Calculated properties

Compound, Symmetry, Method, Density [g/cm³], Cohesive energy [eV/atom], measured
cesium lead fluoride, #33, r2SCAN, 5.96, 3.93, CsPbF3 (Pm-3m): density = 6 g/cm³